Calculated properties

Formula & Symmetry & Case & Method & Remark & Result \\
\hline
Hf3N & R-3c & (0001) surface & r2SCAN & - & specific surface energy 2.33 J/m^2 \\
Mn$_2$Co$_3$Zn & Cmmm & - & r2SCAN & - & manganese site moment 3.25 μ_B; zinc site moment -0.07 μ_B \\
AgGeTaO$_5$ & C2/c & - & r2SCAN & - & frequency of the most intense IR-active phonon 509 1/cm; I$_{IR}$ of the strongest band 1509 km/mol; infrared intensity sum 9823 km/mol; highest infrared-active longitudinal optical mode frequency 876 1/cm \\
AgZn2F6 & C2/m & - & r2SCAN & has imaginary modes & wavenumber of the most imaginary phonon mode -136 1/cm; phonon cut-off frequency ν$_{max}$ 481 1/cm \\